According to r2SCAN, BaSr3Zn8 (space group P3m1) has a colour CIELAB (L*) of 83, a colour CIELAB (a*) of 0.00, a colour CIELAB (b*) of 4 and a colour CIELAB (C*) of 4.

According to r2SCAN, LaHfRh₂ intermetallic (space group Cmcm, orthorhombic) has a colour CIELAB (L*) of 75, a colour CIELAB (a*) of 3, a colour CIELAB (b*) of 5 and a colour CIELAB (C*) of 6.

At the r2SCAN level, Nb₂RuAu intermetallic (space group P4/mmm, tetragonal) shows a colour CIELAB (L*) of 83, a colour CIELAB (a*) of 0.00, a colour CIELAB (b*) of 4 and a colour CIELAB (C*) of 4.

At the r2SCAN level, lanthanum rhodium boride (LaRh₂B₂) (space group Fddd, orthorhombic) shows a colour CIELAB (L*) of 73, a colour CIELAB (a*) of -4, a colour CIELAB (b*) of -3 and a colour CIELAB (C*) of 5.

At the r2SCAN level, hafnium nickel nitride (Hf₆Ni₂N) (space group C2/m, monoclinic) shows a colour CIELAB (L*) of 77, a colour CIELAB (a*) of 1, a colour CIELAB (b*) of 5 and a colour CIELAB (C*) of 5.

According to r2SCAN+rVV10, BaAuBi₃ intermetallic (space group Pmn2₁, orthorhombic) has a colour CIELAB (L*) of 79, a colour CIELAB (a*) of 0.00, a colour CIELAB (b*) of 4 and a colour CIELAB (C*) of 4.

According to r2SCAN, NiPtCuZn intermetallic (space group F4̄3m, cubic) has a colour CIELAB (L*) of 82, a colour CIELAB (a*) of -2, a colour CIELAB (b*) of 4 and a colour CIELAB (C*) of 4.

According to r2SCAN, yttrium ruthenium germanide (YRuGe₂) (space group Immm, orthorhombic) has a colour CIELAB (L*) of 71, a colour CIELAB (a*) of 3, a colour CIELAB (b*) of 1 and a colour CIELAB (C*) of 3.

At the r2SCAN level, La₃HfPd₁₂ intermetallic (space group P4/mmm, tetragonal) shows a colour CIELAB (L*) of 79, a colour CIELAB (a*) of -3, a colour CIELAB (b*) of 2 and a colour CIELAB (C*) of 4.

According to r2SCAN, SrPdAu2Ge (space group Imm2) has a colour CIELAB (L*) of 80, a colour CIELAB (a*) of -3, a colour CIELAB (b*) of 8 and a colour CIELAB (C*) of 8.

At the r2SCAN level, ScNbMn₄ intermetallic (space group R3m, rhombohedral) shows a colour CIELAB (L*) of 79, a colour CIELAB (a*) of 0.00, a colour CIELAB (b*) of 3 and a colour CIELAB (C*) of 3.

According to r2SCAN, Ba2GeSi (space group P21/m) has a colour CIELAB (L*) of 69, a colour CIELAB (a*) of 2, a colour CIELAB (b*) of -3 and a colour CIELAB (C*) of 4.

At the r2SCAN level, barium zirconium oxide (Ba₂Zr₂O₅) (space group Imma, orthorhombic) shows a colour CIELAB (L*) of 44, a colour CIELAB (a*) of 1, a colour CIELAB (b*) of -3 and a colour CIELAB (C*) of 3.

At the r2SCAN level, RhIrPd (space group P-3m1) shows a colour CIELAB (L*) of 91, a colour CIELAB (a*) of 0.00, a colour CIELAB (b*) of 2 and a colour CIELAB (C*) of 2.

At the r2SCAN level, Ca2Pd3Bi2 (space group C2/m) shows a colour CIELAB (L*) of 74, a colour CIELAB (a*) of 3, a colour CIELAB (b*) of 1 and a colour CIELAB (C*) of 3.

At the r2SCAN level, PaRuPt2 (space group P4/mmm) shows a colour CIELAB (L*) of 75, a colour CIELAB (a*) of -1, a colour CIELAB (b*) of -3 and a colour CIELAB (C*) of 3.